Crystal; Symmetry; Functional; Remark; Result
Ba6CdSn3Nb2O18; I4mm; r2SCAN; -; bulk modulus 149 GPa
lithium metagallate; I-42d; r2SCAN; without LO-TO splitting; highest zone-center phonon frequency 708 cm-1